DFT results

According to PBEsol, YBi2O4I (space group P4/mmm, #123) has a conventional cell volume (8 atoms) of 144.1 Å³ and a volume per atom of 18.01 Å³.
At the PET-OMat-S (machine-learned potential) level, KCuTe (space group P4/nmm, #129) shows a conventional cell volume (Z = 2) of 165.5 Å³ and a volume per atom of 27.59 Å³.
According to r2SCAN, ordered Sn0.625Si0.375 (space group Pm, #6) has a conventional cell volume of 232.6 Å³ and a number of atoms in the cell of 8.
At the r2SCAN level, Nd2PdPb (space group P2_1/c, #14) shows a conventional cell volume of 1328 Å³ and a number of formula units Z of 12.
At the PBE level, ScVCo2Sb2 (space group I-42d, #122) shows a conventional cell volume (Z = 4) of 417.4 Å³.
According to r2SCAN, CeRhSn (space group P-62m, #189) has a conventional cell volume of 197.4 Å³ and a number of formula units Z of 3.
According to r2SCAN, La2PtBi2 (space group P63/mmc) has a conventional cell volume of 308.6 Å³, a number of formula units Z of 2 and a volume per atom of 30.86 Å³.
According to PET-MAD-S 1.6 (machine-learned potential), IrPt3 (space group I4/mmm, #139) has a conventional cell volume of 120.1 Å³, a number of atoms in the cell of 8 and a volume per atom of 15.01 Å³.
According to r2SCAN, CoPt3Ge4 (space group Pm, #6) has a conventional cell volume (8 atoms) of 124.6 Å³.
According to r2SCAN, Ni2Sb3 (space group P63/mmc) has a conventional cell volume (Z = 2) of 198.1 Å³.
According to GFN1-xTB (tight binding), AlB3N4 (space group Imm2) (remark: doubtful: it relaxed to a cell whose proportions differ from the given one's by over 8%) has a conventional cell volume (Z = 2) of 184.8 Å³.
At the r2SCAN level, Ga2Al3SeI8Br (space group P1, #1) shows a conventional cell volume (Z = 1) of 671.2 Å³.
According to PBEsol, La2CuS4 (space group I4/mmm) has a conventional cell volume (Z = 2) of 293.5 Å³.
According to r2SCAN, CaAuGa (space group Pnma) has a conventional cell volume of 254.4 Å³, a number of atoms in the cell of 12 and a volume per atom of 21.20 Å³.
At the r2SCAN+D3(BJ)-ATM level, Na2Cu2SSe (space group Amm2, #38) shows a conventional cell volume of 265.8 Å³, a number of formula units Z of 2 and a volume per atom of 22.15 Å³.
At the PBEsol level, Sc4SnGeSe2 (space group P2/m) shows a conventional cell volume of 168.9 Å³, a number of formula units Z of 1 and a volume per atom of 21.11 Å³.
According to PBEsol, In2AsSb (space group Cm) has a conventional cell volume of 248.8 Å³, a number of formula units Z of 2 and a volume per atom of 31.10 Å³.
According to r2SCAN, Pb2Lu2O7 (space group Fd-3m, #227) has a conventional cell volume of 1177 Å³, a number of atoms in the cell of 88 and a volume per atom of 13.38 Å³.
According to BEEF-vdW, Rb3AuBr2 (space group Immm, #71) has a conventional cell volume of 549.1 Å³ and a number of atoms in the cell of 12.
At the LDA level, Li2ZnGeS4 (space group I-42m, #121) shows a conventional cell volume (Z = 2) of 300.3 Å³ and a volume per atom of 18.77 Å³.
According to r2SCAN, Ir4Sb4Se3S (space group R3, #146) has a conventional cell volume (hexagonal axes) of 712.6 Å³ and a number of formula units Z of 3.
At the r2SCAN+rVV10 level, LaCO (space group C2/m, #12) shows a conventional cell volume of 205.0 Å³, a number of atoms in the cell of 12 and a volume per atom of 17.08 Å³.
At the LDA level, Y2BiO2 (space group I4/mmm, #139) shows a conventional cell volume of 190.0 Å³ and a number of atoms in the cell of 10.
According to rev-vdW-DF2, TaGe (space group F-43m, #216) has a conventional cell volume (Z = 4) of 199.5 Å³.
According to r2SCAN, Sr7CaPd2O12 (space group R32, #155) has a conventional cell volume (hexagonal axes, 66 atoms) of 956.3 Å³.
According to r2SCAN, SrNb2O3(PO4)2 (space group R32, #155) has a conventional cell volume (hexagonal axes, 48 atoms) of 627.8 Å³.
At the r2SCAN+rVV10 level, WPt3Si4 (space group Pm, #6) shows a conventional cell volume (Z = 1) of 119.5 Å³.
According to r2SCAN, Sc2PdGe (space group Fm-3m, #225) has a conventional cell volume of 292.5 Å³ and a number of formula units Z of 4.
At the PET-OMAD-S (machine-learned potential) level, rutile MoO2 (space group P42/mnm) shows a conventional cell volume (6 atoms) of 64.80 Å³.
At the r2SCAN level, Ca3MgSe4 (space group Pm-3m, #221) shows a conventional cell volume (Z = 1) of 199.7 Å³ and a volume per atom of 24.96 Å³.
According to r2SCAN+rVV10, K3PdH3 (space group P4/mmm) has a conventional cell volume of 145.1 Å³ and a number of atoms in the cell of 7.
According to r2SCAN, Ge2ON2 (space group Imm2) has a conventional cell volume of 137.8 Å³ and a number of atoms in the cell of 10.